| formula | symmetry | functional | remark | result |
|---|---|---|---|---|
| TiNbMoCo | Imm2 | PBEsol | - | unit cell volume 117.3 Å³; number of atoms in the cell 8 |
| NaPt2Se3 | R-3m | Hartree-Fock | doubtful: it relaxed to a cell whose proportions differ from the given one's by over 8% | unit cell volume (hexagonal axes) 912.4 Å³; number of atoms in the cell 36; volume per atom 25.34 Å³ |
| YSc2B2N3 | Cmmm | PBEsol | - | volume of the unit cell (Z = 2) 174.9 Å³ |
| Al2 F2 O8 Si3 | Cm | r2SCAN | - | volume of the unit cell (Z = 2) 382.8 Å³; volume per atom 12.76 Å³ |
| Bi1 In2 Te4 | P4/nnc | r²SCAN+rVV10 | - | volume of the unit cell (28 atoms) 1010 Å³; volume per atom 36.08 Å³ |
| Pd (palladium) | Fm-3m | PBEsol | - | unit cell volume (4 atoms) 58.27 Å³ |
| N1 O1 Sc1 V1 | P4/mmm | PBEsol | - | unit cell volume (Z = 1) 40.41 Å³ |
| Al1 Sr4 Zn1 | P4/mmm | PBEsol | - | cell volume V 215.3 Å³; number of atoms in the cell 6 |
| Al2 As2 In2 P1 Sb1 | Pm | PBE | - | cell volume V 216.5 Å³; number of formula units Z 1 |
| Fe2CoPt | R3m | EAM (force field) | - | unit cell volume (hexagonal axes) 146.4 Å³; number of formula units Z 3 |
| Mg2 O8 Ru3 | C2/m | HSE06 | doubtful | volume of the conventional unit cell 281.3 Å³; number of atoms in the cell 26 |
| Ge1 Sn1 Te2 | Pm | SevenNet-l3i5 (machine-learned potential) | - | volume of the unit cell 370.8 Å³; number of formula units Z 3; volume per atom 30.90 Å³ |
| Ge1 Mn1 Se1 Te1 | R3m | PBEsol | not the ground state | volume of the unit cell (hexagonal axes, Z = 3) 265.9 Å³ |
| Au1 Cu2 Sb8 Y4 | I-42m | r²SCAN+rVV10 | - | unit cell volume (Z = 2) 723.9 Å³; volume per atom 24.13 Å³ |
| Cs1 In1 Nb1 Te4 Tl1 | I222 | r2SCAN | - | unit cell volume (Z = 2) 640.6 Å³ |
| Ge7 P12 Ra1 | R-3 | r2SCAN | - | unit cell volume (hexagonal axes, 60 atoms) 1327 Å³ |
| AgGaTeS | Cc | r²SCAN+rVV10 | - | cell volume 405.4 Å³; number of atoms in the cell 16 |
| C1 Hf4 N3 | Pm-3m | PET-OMAD-S (machine-learned potential) | - | volume of the unit cell 92.55 Å³; number of atoms in the cell 8 |
| Ca2ZrHfO6 | I4/m | r2SCAN | - | volume of the conventional unit cell (20 atoms) 261.2 Å³; volume per atom 13.06 Å³ |
| Cr3 N1 O5 W1 | P1 | r²SCAN+U | - | volume of the unit cell (10 atoms) 102.6 Å³ |
| Ge2 Rh2 Y1 | I4/mmm | r2SCAN | - | conventional cell volume 174.0 Å³; number of formula units Z 2 |
| O9 Rb6 V2 | P21 | r2SCAN | - | unit cell volume (Z = 2) 648.4 Å³ |
| As2 Ba2 Zn1 | Ibam | PBEsol | - | cell volume V 591.0 Å³; number of formula units Z 4 |
| C16 Zr2Ni | I4/mcm | PET-OMAD-S (machine-learned potential) | - | cell volume 212.1 Å³; number of atoms in the cell 12 |